Simulation summary

Q: What does r2SCAN give for Y2MgAl3 in P6_3/mmc?
A: The unit-cell volume is 255.8 Å³ and the number of formula units Z is 2.

Task: estimate the LDA result for AuSn2 in Fm-3m.
Answer: unit-cell volume (Z = 4) 291.0 Å³

Q: What does revPBE give for K2EuSiSe5 in P2_1/c?
A: The unit-cell volume is 1129 Å³, the number of formula units Z is 4 and the volume per atom is 31.35 Å³.

Task: estimate the PET-OMat-S (machine-learned potential) result for ScInO3 in P6_3/mmc.
Answer: unit-cell volume (Z = 2) 133.4 Å³

Task: estimate the r2SCAN result for Ti2FePtSb2 in I-42d.
Answer: unit-cell volume 439.0 Å³, number of formula units Z 4 and volume per atom 18.29 Å³

Task: estimate the SevenNet-l3i5 (machine-learned potential) result for gold(I) phosphide in P-3m1.
Answer: unit-cell volume (8 atoms) 154.7 Å³

Q: What does r2SCAN give for LiMnTe2 in Cm?
A: The unit-cell volume (8 atoms) is 224.9 Å³ and the volume per atom is 28.11 Å³.

Q: What does r2SCAN+D3(BJ) give for ordered InSe0.75S0.25 in P3m1?
A: The unit-cell volume is 230.8 Å³, the number of atoms in the cell is 8 and the volume per atom is 28.85 Å³.

Q: What does rev-vdW-DF2 give for MnBi2Te4 in R-3m?
A: The unit-cell volume (hexagonal axes, Z = 3) is 662.5 Å³ and the volume per atom is 31.55 Å³.

Q: What does PBEsol give for Hf2MoC3 in C2/m?
A: The unit-cell volume is 137.2 Å³ and the number of formula units Z is 2.

Task: estimate the PET-MAD-S 1.6 (machine-learned potential) result for Fr4SbAs5 in Cm.
Answer: unit-cell volume 912.4 Å³, number of formula units Z 2 and volume per atom 45.62 Å³

Task: estimate the PBE result for CaMnTe2 in C2/m.
Answer: unit-cell volume (Z = 2) 228.2 Å³ and volume per atom 28.53 Å³